{"compound": "SrNiCuZn", "space_group": "R3m", "method": "DFT (r2SCAN)", "convex hull distance ΔE_hull [meV/atom]": 1, "E_coh [eV/atom]": 3.12, "total DOS at the Fermi energy [per eV per atom]": 0.45, "band value of the electronic specific heat coefficient [mJ/(mol K²)]": 4.24, "volumetric mass density [g/cc]": 5.75}
{"compound": "Mn₃Fe₂Co₂(112̄0) slab", "space_group": "R3̄m, No. 166", "system": "4.8 Å film", "method": "PBEsol+DMFT", "Sommerfeld coefficient γ [mJ/(mol K²)]": 58.065}
{"compound": "melt-quenched amorphous IGZO (Zn:In:Ga = 65:30:5)", "method": "r2SCAN+rVV10", "remark": "a learned potential made the glass", "S_vib at T = 300 K [k_B per atom]": 2.79, "energy of zero-point motion [meV/atom]": 58.6}
{"compound": "TiFeP", "space_group": "P6̄2m, No. 189", "method": "DFT (r2SCAN)", "convex hull distance ΔE_hull [meV/atom]": 0.0, "E_coh [eV/atom]": 5.25, "total DOS at the Fermi energy [per eV per atom]": 0.42, "band value of the electronic specific heat coefficient [mJ/(mol K²)]": 3.00, "volumetric mass density [g/cc]": 5.97}
{"compound": "Sr₃Ca₅", "space_group": "Cmmm, No. 65", "method": "DFT (r2SCAN)", "convex hull distance ΔE_hull [meV/atom]": 25, "E_coh [eV/atom]": 1.96, "total DOS at the Fermi energy [per eV per atom]": 1.17, "band value of the electronic specific heat coefficient [mJ/(mol K²)]": 22.00, "volumetric mass density [g/cc]": 2.01}
{"compound": "Mg2Au4AlSn", "space_group": "R-3m", "method": "DFT (r2SCAN)", "convex hull distance ΔE_hull [meV/atom]": 75, "E_coh [eV/atom]": 3.39, "total DOS at the Fermi energy [per eV per atom]": 0.27, "band value of the electronic specific heat coefficient [mJ/(mol K²)]": 5.12, "volumetric mass density [g/cc]": 11.25, "spin-orbit-corrected formation energy per atom [eV/atom]": -0.398}
{"compound": "ZnAu2F8", "space_group": "P21/c", "method": "DFT (r2SCAN)", "50 K vibrational entropy [J/(mol K)]": 41, "100 K vibrational entropy [J/(mol K)]": 107, "200 K vibrational entropy [J/(mol K)]": 219, "298 K vibrational entropy [J/(mol K)]": 305, "600 K vibrational entropy [J/(mol K)]": 477, "1000 K vibrational entropy [J/(mol K)]": 614}
{"compound": "Co₂RuSi₂", "space_group": "Fmmm, No. 69", "method": "PBEsol+DMFT", "Sommerfeld coefficient γ [mJ/(mol K²)]": 21.750}
{"compound": "CaYRh2", "space_group": "Fm-3m", "method": "PBEsol+DMFT", "Sommerfeld coefficient γ [mJ/(mol K²)]": 3.332}
{"compound": "Nb₃TeSe₅", "space_group": "Cm, No. 8", "method": "PBEsol+DMFT", "Sommerfeld coefficient γ [mJ/(mol K²)]": 11.304}
{"compound": "Ta₅V", "space_group": "Cmmm, No. 65", "method": "PBEsol+DMFT", "Sommerfeld coefficient γ [mJ/(mol K²)]": 23.028}
{"compound": "VFeNiPt", "space_group": "P4/mmm, No. 123", "system": "1 + 1 superlattice", "method": "PBEsol+DMFT", "Sommerfeld coefficient γ [mJ/(mol K²)]": 13.548}